Simulation summary

compound  space group  functional  remark  result
C4H8Cl3NO  Cc, no. 9  r2SCAN+rVV10  -  unit-cell volume (68 atoms) 809.9 Å³; volume per atom 11.91 Å³
Li4Se8Sn3  R-3m, no. 166  DFT-r2SCAN  -  cell volume V (hexagonal axes, 45 atoms) 1060 Å³
Cd3SSe2  Cc, no. 9  Stillinger-Weber (force field)  -  unit-cell volume (Z = 4) 640.9 Å³; volume per atom 26.70 Å³
TaNbC2  P4/mmm  PET-OMat-S (machine-learned potential)  -  unit-cell volume 45.31 Å³; number of formula units Z 1
delta′-NNb  P63/mmc, no. 194  PET-OMAD-S (machine-learned potential)  -  conventional cell volume (4 atoms) 41.80 Å³; volume per atom 10.45 Å³
FrKLaAgCl6  F-43m  DFT-r2SCAN  -  volume of the unit cell 1309 Å³; number of atoms in the cell 40; volume per atom 32.74 Å³
Ge2HfN4O2Si  P1, no. 1  DFT-PBE  -  unit cell volume (Z = 1) 151.2 Å³
GaGe2SbTe5  R3m, no. 160  r2SCAN+rVV10  -  volume of the conventional unit cell (hexagonal axes) 774.7 Å³; number of formula units Z 3
Na3LiU2Te6  C2/m  r2SCAN+rVV10  -  cell volume V 744.2 Å³; number of atoms in the cell 24
F3LiMn  R-3c, no. 167  DFT-PBE  not the ground state  unit cell volume (hexagonal axes) 366.3 Å³; number of atoms in the cell 30; volume per atom 12.21 Å³
MoNbS3Se  P3m1, no. 156  PBE+D3(BJ)  -  unit cell volume 111.2 Å³; number of formula units Z 1
UPS  I4/mmm  DFT-PBEsol  -  cell volume V 212.5 Å³; number of formula units Z 4; volume per atom 17.71 Å³